First-principles data

bcc elemental tantalum / rSCAN / unit cell volume (2 atoms) 36.05 Å³
ordered Cd0.25Zn0.75O in P3m1, No. 156 / DFT-PBEsol / unit cell volume (8 atoms) 102.2 Å³ / volume per atom 12.78 Å³
LiCr2AsO6 in R3, No. 146 / r²SCAN+U / unit cell volume (hexagonal axes, Z = 3) 280.8 Å³
HfNiP in Pnma, No. 62 / DFT-PBEsol / unit cell volume (Z = 4) 161.7 Å³ / volume per atom 13.48 Å³
Hf2IrAg in P4/mmm / HISS+SOC / unit cell volume (Z = 1) 73.20 Å³ / volume per atom 18.30 Å³
Mn2IrO4 in Cmmm, No. 65 / DFT (r2SCAN) / unit cell volume (14 atoms) 157.9 Å³
Zr6FeIn5 in Immm, No. 71 / DFT-PBEsol / unit cell volume 489.1 Å³ / number of atoms in the cell 24
orthorhombic tridymite (silicon(IV) oxide) in C2221, No. 20 / WC / unit cell volume 336.4 Å³ / number of formula units Z 8 / volume per atom 14.02 Å³
Sn3Ge3P7N in P-6 / MACE-MPA-0 (machine-learned potential) / unit cell volume (Z = 1) 374.7 Å³ / volume per atom 26.76 Å³
CsYCoSe3 in Cmcm, No. 63 / r²SCAN+rVV10 / unit cell volume 701.5 Å³ / number of atoms in the cell 24 / volume per atom 29.23 Å³
LaPdAuInSn in P4/nmm / DFT (r2SCAN) / unit cell volume (Z = 2) 234.4 Å³
Ti4H7 in P-43m, No. 215 / DFT (r2SCAN) / unit cell volume 84.04 Å³ / number of atoms in the cell 11 / volume per atom 7.640 Å³
Ge2WO5 in Pbcn, No. 60 / DFT (r2SCAN) / unit cell volume 462.4 Å³ / number of atoms in the cell 32 / volume per atom 14.45 Å³
LaAuSn in P63mc, No. 186 / DFT-PBE / unit cell volume (6 atoms) 159.1 Å³ / volume per atom 26.51 Å³
CaPb3Se4 in Pm-3m, No. 221 / DFT-PBE / unit cell volume (Z = 1) 233.4 Å³
HfC2 in P6/mmm, No. 191 / DFT-PBEsol / unit cell volume (Z = 1) 28.07 Å³
La2ZrSn2 in Immm / r²SCAN+D3(BJ)-ATM / unit cell volume 301.9 Å³ / number of atoms in the cell 10
diamond (carbon) / DFT (r2SCAN) / unit cell volume (8 atoms) 45.13 Å³ / volume per atom 5.641 Å³
Pd3Sn7 in Im-3m, No. 229 / SevenNet-l3i5 (machine-learned potential) / unit cell volume 921.3 Å³ / number of atoms in the cell 40
MnFe2Ni9 in P-3m1 / DFT-PBEsol / unit cell volume 128.1 Å³ / number of atoms in the cell 12
Pt5ZnAs in P4/mmm / DFT (r2SCAN) / unit cell volume (Z = 1) 109.7 Å³
Fe7Pt in Im-3m, No. 229 / DFT (r2SCAN) / unit cell volume 197.9 Å³ / number of formula units Z 2 / volume per atom 12.37 Å³
Zn2CdS3 in Cmc21, No. 36 / hybrid DFT (HSE06) / unit cell volume 519.5 Å³ / number of atoms in the cell 24
Fe6Ni2N in P4/mmm, No. 123 / DFT (r2SCAN) / unit cell volume (9 atoms) 101.6 Å³
CaLaIn2 in I4/mmm, No. 139 / PET-OMat-S (machine-learned potential) / unit cell volume (Z = 4) 480.1 Å³ / volume per atom 30.00 Å³
BaAuZn2Pb in I4mm, No. 107 / MACE-MPA-0 (machine-learned potential) / unit cell volume (10 atoms) 261.6 Å³
BaAg5Al7 in Imm2 / DFT (r2SCAN) / unit cell volume 485.9 Å³ / number of formula units Z 2
LiMn2O2(PO4) in P-1, No. 2 / r²SCAN+U / unit cell volume 204.2 Å³ / number of atoms in the cell 20 / volume per atom 10.21 Å³
Nb4Ru5Ir in P-1, No. 2 / r²SCAN+SOC / unit cell volume 154.5 Å³ / number of formula units Z 1
WMnP in Pnma, No. 62 / DFT (r2SCAN) / unit cell volume (Z = 4) 151.0 Å³
rock-salt strontium monoxide / PET-OMAD-S (machine-learned potential) / unit cell volume (8 atoms) 134.6 Å³ / volume per atom 16.82 Å³
ZnIn2GeN4 in I-42m / HISS / unit cell volume 208.9 Å³ / number of atoms in the cell 16